Simulation summary

DFT (r2SCAN) gives a randomly mixed alloy of ZnxMn1−xS (x = 0.5) (space group F-43m) an alloy mixing energy E_mix of 15.1 meV atom⁻¹, an enthalpic interaction parameter of 0.121 eV per shared site, a crystal density of 3.73 g/cc and a departure of the cell volume from Vegard's law (positive if larger) of 0.5 %. r2SCAN+U predicts that a randomly mixed alloy of Sr2Cr0.25Al0.75TaO6 (space group Fm-3m) has an alloy mixing energy E_mix of 0.9 meV atom⁻¹, an enthalpic interaction parameter of 0.046 eV per shared site, a crystal density of 6.76 g/cc and a departure of the cell volume from Vegard's law (positive if larger) of 0.0 %.